Simulation summary

At the HSE06+BSE level, 2H-barium nickelate in #194 shows an energy of the lowest bright exciton of 2.750 eV. At the HSE06+BSE level, PtS$_2$O$_8$ in C2/m shows an energy of the lowest bright exciton of 2.658 eV and an onset of strong absorption (10 per μm) of 2.881 eV. According to G0W0+BSE, Cs$_2$NiTeO$_6$ in P$\bar{3}$m1 has an energy of the lowest bright exciton of 3.186 eV. At the HSE06+BSE level, SrRuCdH$_6$ in Cm shows an energy of the lowest bright exciton of 3.002 eV and a refractive index at 589 nm with excitons of 2.452.